Simulation summary

## KSnFI2 [P21/m], sheet, 1 layer
HSE06+D3 results
mean distance to the closest neighbouring atom: 2.656 Å
vertical distance between the top and bottom atoms: 6.536 Å
lattice parameter a: 4.487 Å
cell length b: 8.352 Å

## W₅Cu [P4/mmm, no. 123], at the lattice parameters of Nb₅Cu
DFT (r2SCAN) results
mean distance to the closest neighbouring atom: 2.792 Å
mean bond length between the W site and its 14 nearest neighbours: 3.001 Å

## Y₃PdAg₂ [P4/mmm, no. 123], (110) surface plane, 5.0 Å slab
DFT (r2SCAN) results
mean distance to the closest neighbouring atom: 2.854 Å
film thickness (nucleus to nucleus): 2.609 Å
shortest interatomic distance: 2.784 Å

## Ga₃AlN₃As [P3m1, no. 156], shear strain of +1.2% between the [11̄00] and [112̄0] directions
DFT (r2SCAN) results
mean distance to the closest neighbouring atom: 2.009 Å
min. N–1NN distance: 1.947 Å
longest center-to-vertex distance in the N coordination polyhedron: 2.015 Å

## MgCuZn2 [I-4m2], on the lattice of MgAgZn2
DFT (PBEsol) results
mean distance to the closest neighbouring atom: 2.786 Å
mean bond length between the Cu site and its 12 nearest neighbours: 2.821 Å

## LaNiAl4Ge2 [R-3m], (10-10) surface, 5.9 Å film
DFT (r2SCAN) results
mean distance to the closest neighbouring atom: 2.501 Å
film thickness (nucleus to nucleus): 5.641 Å
shortest interatomic distance: 2.303 Å

## PtCu₄Ga [P3̄m1, no. 164], (101̄0) surface plane, 10.8 Å slab
DFT (r2SCAN) results
mean distance to the closest neighbouring atom: 2.475 Å
film thickness (nucleus to nucleus): 8.998 Å
shortest interatomic distance: 2.457 Å

## HfPtNiIn [F4̄3m, no. 216], (110) surface plane, 6.8 Å slab
DFT (r2SCAN) results
mean distance to the closest neighbouring atom: 2.680 Å
film thickness (nucleus to nucleus): 4.927 Å
shortest interatomic distance: 2.614 Å

## Rb₄Hg₂O [C2/m, no. 12], (010) surface plane, 10.7 Å slab
DFT (r2SCAN) results
mean distance to the closest neighbouring atom: 2.729 Å
film thickness (nucleus to nucleus): 10.02 Å
shortest interatomic distance: 2.510 Å

## YAu2In, (11-20) film, about 9 Å thick (on the ordered crystal's own axes), with Pd for the outermost Au
DFT (PBEsol) results
mean distance to the closest neighbouring atom: 2.781 Å
vertical distance between the top and bottom atoms: 7.359 Å
nearest-neighbour separation between a substitutional atom and the host film: 2.690 Å

## HfTaVC₂ [R3m, no. 160], (112̄0) surface plane, 9.3 Å slab
DFT (r2SCAN) results
mean distance to the closest neighbouring atom: 2.069 Å
film thickness (nucleus to nucleus): 7.985 Å
shortest interatomic distance: 1.950 Å

## MgYAuGa [F4̄3m, no. 216], under uniaxial strain of +2% in the [110] direction, other dimensions fixed
DFT (r2SCAN) results
mean distance to the closest neighbouring atom: 2.971 Å
min. Y–1NN distance: 2.987 Å
longest center-to-vertex distance in the Y coordination polyhedron: 3.010 Å

## Cd₇HgSe₈ [P3m1, no. 156], at the lattice parameters of Cd₇HgS₈
DFT (r2SCAN) results
mean distance to the closest neighbouring atom: 2.547 Å
mean bond length between the Se site and its 4 nearest neighbours: 2.549 Å

## InAl₃N₂As₂ [P3m1, no. 156], (112̄0) surface plane, 3.6 Å slab
DFT (PBEsol) results
mean distance to the closest neighbouring atom: 2.056 Å
film thickness (nucleus to nucleus): 2.821 Å
shortest interatomic distance: 1.799 Å

## In₂Ga₃P₅ [Cm, no. 8], under uniaxial strain of +2.4% in the [010] direction, other dimensions fixed
hybrid DFT (HSE06) results
mean distance to the closest neighbouring atom: 2.415 Å
min. P–1NN distance: 2.369 Å
longest center-to-vertex distance in the P coordination polyhedron: 2.557 Å

## Ir₆Al₅Si [Cmmm, no. 65], at the lattice parameters of Co₆Al₅Si
DFT (PBEsol) results
mean distance to the closest neighbouring atom: 2.418 Å
mean bond length between the Ir site and its 14 nearest neighbours: 2.594 Å

## MgCdHgTe₃ [Cm, no. 8], (010) surface plane, 6.9 Å slab
hybrid DFT (HSE06) results
mean distance to the closest neighbouring atom: 2.770 Å
film thickness (nucleus to nucleus): 5.060 Å
shortest interatomic distance: 2.736 Å

## La₆SnPb₂ [Amm2, no. 38], at the lattice parameters of La₆GePb₂
DFT (r2SCAN) results
mean distance to the closest neighbouring atom: 3.207 Å
mean bond length between the Sn site and its 8 nearest neighbours: 3.246 Å

## Sn₂HfS₄Se₂ [C2/m, no. 12], at the lattice parameters of Sn₂PtS₄Se₂
r2SCAN+D3(BJ) results
mean distance to the closest neighbouring atom: 2.577 Å
mean bond length between the Hf site and its 6 nearest neighbours: 2.616 Å

## CrAlF₆ [R3̄, no. 148], (112̄0) surface plane, 5.0 Å slab
hybrid DFT (HSE06) results
mean distance to the closest neighbouring atom: 1.745 Å
film thickness (nucleus to nucleus): 5.524 Å
shortest interatomic distance: 1.643 Å

## CoSi [Pnma], +2.4% biaxial strain in the (001) plane, other dimensions held
DFT (r2SCAN) results
mean distance to the closest neighbouring atom: 2.299 Å
min. Co–1NN distance: 2.299 Å
longest center-to-vertex distance in the Co coordination polyhedron: 2.378 Å

## Cu₂SnTe₃ [P2₁/m, no. 11], at the lattice parameters of Cu₂TiTe₃
rev-vdW-DF2 results
mean distance to the closest neighbouring atom: 2.669 Å
mean bond length between the Sn site and its 10 nearest neighbours: 2.980 Å

## TiRuSb2O8 [Amm2], on the lattice of TiRuBi2O8
DFT (r2SCAN) results
mean distance to the closest neighbouring atom: 1.962 Å
mean bond length between the Sb site and its 6 nearest neighbours: 2.306 Å

## AcAgOSe [P4/nmm, no. 129], +1.5% biaxial (110) strain at constant perpendicular cell length
DFT (r2SCAN) results
mean distance to the closest neighbouring atom: 2.642 Å
min. Ag–1NN distance: 2.795 Å
longest center-to-vertex distance in the Ag coordination polyhedron: 3.045 Å